Crystal, Space group, Case, observed, Functional, Remark, Result
α-Al2O3, -, O-site F (F_O), -, HSE06, -, metastable donor level (1+/0) above Ev 8.04 eV; metastable donor level (1+/0) below Ec 0.06 eV; metastable acceptor level (0/1-) above Ev 7.00 eV; metastable acceptor level (0/1-) below Ec 1.11 eV
Sr4Ti3O10, I4/mmm, -, -, "r2SCAN with the gap of HSE06, with independent particles", -, largest principal refractive index in the long-wavelength limit 2.16; WDD single-effective-oscillator energy Eo 7.5 eV
sphalerite ZnTe, -, N-vacancy pair (N_Te–Vac_Zn), -, HSE06, N_Te–v_Zn(+2) can rearrange into a lower defect; the host may rearrange around N_Te–v_Zn(+2); N_Te–v_Zn can rearrange into a lower defect; shallow levels aren't counted, most positive stable charge state 2 e
C22H32S4, "P-1, no. 2", -, -, r2SCAN, -, r2SCAN band gap without spin-orbit coupling 1.78 eV
Ba3Ca3Mo2N8, P212121, -, -, HSE06, -, calculated bandgap 3.30 eV
AgHg2InS4, I-42m, -, -, r2SCAN+rVV10, -, minimum indium–sulfur bond distance d_min 2.47 Å; minimum silver–sulfur bond distance d_min 2.53 Å; minimum mercury–sulfur bond distance d_min 2.56 Å
α-WB, -, -, "a = 3.115, c = 16.92 Å (α-MoB type, tetragonal)", BLYP, -, a 3.174 Å; c lattice constant 17.186 Å
ZrGeTeSe3, "Cmc21, no. 36", holes in the valence band, -, r2SCAN + SOC, "The undoped crystal's own electrons and holes change the coefficient by 10 μV/K or more up to 10¹⁸ per cm³ at 600 K and up to 10¹⁹ at 900 K, and the second set's often at heavier doping and lower temperature too. Those values hang on the gap, and on giving electrons and holes the same relaxation time. r2SCAN usually makes a gap too narrow. HSE06 gives these bands a gap of 0.86 eV", Seebeck coefficient α for a doping density of 1e+18/cm³ at 900 K 75 μV K⁻¹; Seebeck coefficient α for a doping density of 1e+19/cm³ at 900 K 303 μV K⁻¹; Seebeck coefficient α for a doping density of 1e+20/cm³ at 900 K 189 μV K⁻¹; Seebeck coefficient α for a doping density of 1e+21/cm³ at 900 K 64 μV K⁻¹
LiBiZnO4, "Imma, no. 74", -, -, r2SCAN, -, a-axis hole effective mass 0.74 m_0; mh* along c 14 m_0; hole effective mass along the b axis 20 m_0
zinc blende ZnO, -, "Zn-site As (As_Zn), substituted fraction x = 1/16", -, r2SCAN, -, a 4.592 Å; average bond length at the dopant site (4 nearest neighbors) 2.002 Å; relative change in volume per atom 1.891 %
ErMoO4F, P21/c, Mg on Er's site, -, HSE06, further charges may be stable; 4f levels left out, acceptor level (0/1-) above Ev 0.94 eV; acceptor level (0/1-) below Ec 4.30 eV
Cu2ZnSiS3Te, Cm, "(010) surface, 3.8 Å film", -, LDA, -, surface electron affinity χ 3.72 eV
CaBiO3, "R3, no. 146", -, -, r2SCAN, signs depend on the cell's orientation, r33 9.63 pm/V; r13 8.43 pm/V; r51 3.77 pm/V; r22 2.36 pm/V; r11 1.26 pm/V; r41 -0.92 pm/V
Hf2S, "P63/mmc, no. 194", shear strain of +0.75% between the [0001] and [11-20] directions, -, WC, -, mean density of states in a window of roughly ±0.2 eV centred on EF 0.472 states/eV per atom
Mn3Rh4Ge, "R-3m, no. 166", (10-11)-oriented surface, -, r2SCAN, -, surface energy 1.52 J m⁻²
TaWReS6, "Cm, no. 8", "two-dimensional structure, 1 layer thick", -, vdW-DF2, -, energy of cleavage 0.31 J m⁻²